tetragonal AlFe2Mn (P4/mmm) / r2SCAN / unscreened free-carrier plasma energy ħω_p 3.80 eV / lowest principal unscreened plasma frequency 3.38 eV / lowest-energy plasmon 18.52 eV / −ε1/ε2 at 633 nm 0.21 / opaque-surface solar absorptance α_sol 39 % / T_vis of a 10 nm film 22 %
monoclinic C2OTi3 (C2/m) / r2SCAN / unscreened free-carrier plasma energy ħω_p 4.62 eV / lowest principal unscreened plasma frequency 4.10 eV / lowest-energy plasmon 11.50 eV / opaque-surface solar absorptance α_sol 47 % / T_vis of a 10 nm film 54 % / width of the hyperbolic region 0.00 eV
tetragonal BeCoNpP2 (I-4m2) / r2SCAN / unscreened free-carrier plasma energy ħω_p 3.32 eV / lowest-energy plasmon 18.33 eV / opaque-surface solar absorptance α_sol 47 % / T_vis of a 10 nm film 28 % / mean ε2 over 800–2500 nm (interband only, no Drude term) 28
orthorhombic NNiTi2 (Cmcm) / r2SCAN / unscreened free-carrier plasma energy ħω_p 3.57 eV / lowest principal unscreened plasma frequency 3.24 eV / lowest-energy plasmon 13.48 eV / opaque-surface solar absorptance α_sol 43 % / T_vis of a 10 nm film 19 % / width of the hyperbolic region 0.00 eV
orthorhombic CuMg8Pt2 (Immm) / r2SCAN / unscreened free-carrier plasma energy ħω_p 5.63 eV / lowest principal unscreened plasma frequency 4.63 eV / lowest-energy plasmon 12.40 eV / −ε1/ε2 at 633 nm 0.89 / opaque-surface solar absorptance α_sol 26 % / T_vis of a 10 nm film 28 %
Sc5Ge3S (P63/mcm) / r2SCAN / unscreened free-carrier plasma energy ħω_p 1.74 eV / lowest-energy plasmon 16.62 eV / opaque-surface solar absorptance α_sol 52 % / T_vis of a 10 nm film 25 % / width of the hyperbolic region 0.00 eV / mean ε2 over 800–2500 nm (interband only, no Drude term) 25
monoclinic CaPdSr (P2_1/c) / r2SCAN / unscreened free-carrier plasma energy ħω_p 2.59 eV / lowest principal unscreened plasma frequency 2.45 eV / −ε1/ε2 at 633 nm 0.89 / opaque-surface solar absorptance α_sol 40 % / T_vis of a 10 nm film 53 % / mean ε2 over 800–2500 nm (interband only, no Drude term) 32
Mg3PtIn (Pmmn) / r2SCAN / unscreened free-carrier plasma energy ħω_p 6.39 eV / lowest principal unscreened plasma frequency 6.01 eV / lowest-energy plasmon 11.69 eV / −ε1/ε2 at 633 nm 0.95 / opaque-surface solar absorptance α_sol 26 % / T_vis of a 10 nm film 28 %
orthorhombic Si3SrY (Cmcm) / r2SCAN / unscreened free-carrier plasma energy ħω_p 3.34 eV / lowest principal unscreened plasma frequency 2.29 eV / lowest-energy plasmon 14.25 eV / −ε1/ε2 at 633 nm 0.17 / opaque-surface solar absorptance α_sol 48 % / T_vis of a 10 nm film 45 %
rhombohedral Ca3GaPd8 (R3m) / r2SCAN / unscreened free-carrier plasma energy ħω_p 3.24 eV / lowest principal unscreened plasma frequency 2.99 eV / lowest-energy plasmon 9.28 eV / −ε1/ε2 at 633 nm 0.36 / opaque-surface solar absorptance α_sol 38 % / T_vis of a 10 nm film 27 %
rhombohedral CaRh4Sc3 (R-3m) / r2SCAN / unscreened free-carrier plasma energy ħω_p 5.24 eV / lowest-energy plasmon 10.91 eV / −ε1/ε2 at 633 nm 0.61 / opaque-surface solar absorptance α_sol 39 % / T_vis of a 10 nm film 45 % / width of the hyperbolic region 0.00 eV
tetragonal HfMoNbZn (P4mm) / r2SCAN / unscreened free-carrier plasma energy ħω_p 4.15 eV / lowest principal unscreened plasma frequency 3.90 eV / lowest-energy plasmon 15.27 eV / opaque-surface solar absorptance α_sol 43 % / T_vis of a 10 nm film 21 % / width of the hyperbolic region 0.00 eV